Calculated properties

tetragonal CaLaAlO4 [I4mm, No. 107] by r2SCAN → theoretical E_gap 3.45 eV
tetragonal PdAuMg [I4mm, No. 107] by r2SCAN → theoretical E_gap 0.00 eV